Computed values

Cr₂O₁₂W₃(100) (Pbcn, no. 60), on: cation by r2SCAN -> adsorption energy of CO on a metal or metalloid ion -0.83 eV, adsorption energy of H2O on a metal or metalloid ion -1.22 eV, adsorption energy of CO on a metal or metalloid ion less that of H2O 0.39 eV
Mn7SbO8(AsO4) (Imma), (001) surface by r²SCAN+U -> adsorption energy of CO on a metal or metalloid ion -0.43 eV